DFT results

At the r2SCAN meta-GGA level, Rh2As in Pnma shows a G of 44.0 GPa, an E of 123 GPa, a lateral contraction ratio ν of 0.40, a mass density of 10.8 g/cm³, a B of 202 GPa and a universal elastic anisotropy (AU) of 1.6.
According to r2SCAN meta-GGA, Fe3NiSi4 in R3 has a G of 136 GPa, an E of 341 GPa, a lateral contraction ratio ν of 0.25, a mass density of 6.50 g/cm³, a B of 226 GPa and a universal elastic anisotropy (AU) of 0.03.